Simulation summary

1. NiWO4 (P2/c): SevenNet-0 (machine-learned potential) (remark: not the ground state) cell volume V (Z = 2) 134.6 Å³, volume per atom 11.22 Å³
2. CsLiGeF6 (P312): HSE06 cell volume V (Z = 1) 153.6 Å³
3. Ge3Si (R-3): r2SCANh cell volume V (hexagonal axes) 477.8 Å³, number of atoms in the cell 24
4. BaMn2Bi2 (I4/mmm): PBEsol (remark: not the ground state) cell volume V (Z = 2) 271.6 Å³
5. Hf3TiIn (Cmcm): PET-OMAD-S (machine-learned potential) cell volume V 409.1 Å³, number of formula units Z 4
6. YFeCrSi2 (I-4m2): PBEsol cell volume V 151.9 Å³, number of atoms in the cell 10
7. CaCu2Be3 (P6/mmm): PBEsol cell volume V (6 atoms) 76.38 Å³, volume per atom 12.73 Å³
8. silver (Ag): r2SCAN+rVV10 cell volume V 67.76 Å³, number of atoms in the cell 4